Calculated properties

r²SCAN+U predicts that BaVF5 in C2/c has a V/N of 18.0 Å³/atom.

DFT-r2SCAN gives tetragonal Au₄RhSc₅ in P4/mmm a V/N of 18.9 Å³/atom.

r²SCAN+D4 predicts that orthorhombic Ga₂In₃P₃As₂ in Imm2 ((001) plane strained biaxially by +2%) has a V/N of 24.7 Å³/atom.

DFT-r2SCAN gives orthorhombic FeVAs₂ in Pmc2₁ a V/N of 15.5 Å³/atom.